DFT results

1. Ag₄CuAl₃ (space group P2/m, No. 10): r2SCAN+D3(BJ)+SOC DOS within ~0.4 eV of EF 0.245 states/eV per atom
2. α-AlF₃ (space group R3̄c, No. 167), Cl-on-F substitution: HSE06 (remark: further charges may be stable) (+2/+1) defect level above the top of the valence band 1.01 eV, (+2/+1) defect level below the bottom of the conduction band 9.51 eV, (+1/0) defect level above the top of the valence band 2.30 eV, (+1/0) defect level below the bottom of the conduction band 8.22 eV
3. Yb8Si11 (space group Imm2), (013) surface, ending in Si over Si and YbSi: r2SCAN electron work function 4.4 eV
4. Ti₃TaN (space group Pm3̄m, No. 221), (110) surface plane, top layer a half-occupied layer of Ti, then TiTaN: r2SCAN surface energy per unit area 2.9 J/m²